## SrCoAl4 in No. 51
r2SCAN results
bulk modulus B: 63 GPa

## RuP3 in P-1
r2SCAN results
bulk modulus B: 170 GPa

## Cu2HgSnSe2Te2 in C2
PBEsol results
bulk modulus B: 56 GPa

## C6H14AgClN2O4 in No. 11
r²SCAN+rVV10 results
bulk modulus B: 17 GPa

## CdZn2PBr3 in No. 6
r²SCAN+rVV10 results
bulk modulus B: 29 GPa

## Hf4ZnAl in No. 12
r2SCAN results
bulk modulus B: 117 GPa

## CaIrGaSi in R3m
PET-OMAD-S (machine-learned potential) results
bulk modulus B: 86 GPa

## Ba2Ag2AsSb in No. 187
PET-MAD-S 1.6 (machine-learned potential) results
bulk modulus B: 46 GPa

## La2Rh3Ge in R-3m
r2SCAN results
bulk modulus B: 128 GPa

## HfGeAs in No. 129
r2SCAN results
bulk modulus B: 122 GPa

## Mg2SeI2 in P-3m1
rev-vdW-DF2 results
bulk modulus B: 25 GPa

## NiP2 in Pnnm
r2SCAN results
bulk modulus B: 153 GPa

## PbSn3Se4 in No. 11
r²SCAN+rVV10 results
bulk modulus B: 31 GPa

## Ta3NbMn4 in No. 47
r2SCAN results
bulk modulus B: 249 GPa

## Ba4Tl3InBi4 in No. 8
PET-OMat-S (machine-learned potential) results
bulk modulus B: 24 GPa

## In4Al3GaO12 in No. 2
SevenNet-0 (machine-learned potential) results
bulk modulus B: 172 GPa